DFT results

When Rb<sub>2</sub>CuVS<sub>4</sub> (Fddd, orthorhombic) is calculated with BEEF-vdW, the calculated smallest direct gap is 1.52 eV. When AgScP2S6 (P-31c) is calculated with GW (G0W0@r²SCAN), the calculated smallest direct gap is 3.34 eV, the spectral weight of the quasiparticle peak at the VBM is 0.76, the Z factor at the conduction band edge is 0.75, the calculated E<sub>g</sub>^SOC is 3.30 eV and the calculated smallest same-k valence-to-conduction gap with SOC is 3.34 eV. When Na<sub>4</sub>PbS<sub>4</sub> (P-42<sub>1</sub>c, tetragonal) is calculated with HSE06 hybrid DFT, the calculated smallest direct gap is 2.40 eV, the calculated E<sub>g</sub>^SOC is 2.41 eV and the calculated smallest same-k valence-to-conduction gap with SOC is 2.41 eV. We ran HSE06 hybrid DFT on Sr<sub>2</sub>CrMoO<sub>6</sub> (P2<sub>1</sub>/c, monoclinic) and found that its calculated smallest direct gap is 0.93 eV.